Calculated properties

According to r2SCAN, MgZr2CN2 in P-3m1 has a volume of the conventional unit cell of 72.30 Å³ and a number of atoms in the cell of 6. According to r2SCAN+rVV10, LiMnCo2 in Fm-3m has a volume of the conventional unit cell of 176.2 Å³ and a number of formula units Z of 4. According to PBEsol, TiMoAl6 in C2/m has a unit cell volume (16 atoms) of 241.6 Å³ and a volume per atom of 15.10 Å³. At the HSE06 level, TlAg3CdTiO6 in P-6c2 shows a unit cell volume (24 atoms) of 353.8 Å³.